Simulation summary

- HfZr2AgN in P4/mmm, #123: r2SCAN meta-GGA average net Bader charge per Hf atom 1.28 e, average net Bader charge per Zr atom 1.36 e, average net Bader charge per Ag atom -1.85 e, average net Bader charge per N atom -2.15 e
- MgZr3Fe8 in R3m: r2SCAN meta-GGA average net Bader charge per Mg atom 1.55 e, average net Bader charge per Zr atom 1.31 e, average net Bader charge per Fe atom -0.69 e
- Sc6PdAs2Se3 in C2/m, #12: r2SCAN meta-GGA average net Bader charge per Sc atom 1.63 e, average net Bader charge per Pd atom -1.81 e, average net Bader charge per As atom -1.81 e, average net Bader charge per Se atom -1.46 e